PBEsol+DMFT predicts that PtNi4 (space group I4/m) (+1.6% biaxial strain in the (001) plane) has a Sommerfeld coefficient γ of 66.85 mJ/(mol K²).
PBEsol+DMFT predicts that NbCo2Sn (space group Fm-3m) has a Sommerfeld coefficient γ of 31.720 mJ/(mol K²).
PBEsol+DMFT predicts that Ni3B2 (space group P4/mbm) (at 6 GPa) has a Sommerfeld coefficient γ of 8.140 mJ/(mol K²).
PBEsol+DMFT predicts that Ti2PtNiAl2 (space group P-6m2) has a Sommerfeld coefficient γ of 14.616 mJ/(mol K²).
DFT (r2SCAN) predicts that SrMg16Al12 (space group I-43m) has an E_above_hull of 19 meV atom⁻¹, an E_coh per atom of 2.53 eV per atom, a DOS at the Fermi level of 0.34 per eV per atom, a bare linear specific-heat coefficient γ_b of 23.2 mJ/(mol K²) and a crystal density of 2.27 g/cm3.
PBEsol+DMFT predicts that NbRh2Al3 (space group P4/mmm) (-2% biaxial strain in the (001) plane) has a Sommerfeld coefficient γ of 6.210 mJ/(mol K²).
PBEsol+DMFT gives CrCo4 (space group I4/m) a Sommerfeld coefficient γ of 41.385 mJ/(mol K²).
DFT (r2SCAN) gives Ce2NiCrS5 (space group Cmc21) an E_coh per atom of 5.06 eV per atom, a DOS at the Fermi level of 0.45 per eV per atom, a bare linear specific-heat coefficient γ_b of 9.63 mJ/(mol K²) and a crystal density of 5.18 g/cm3.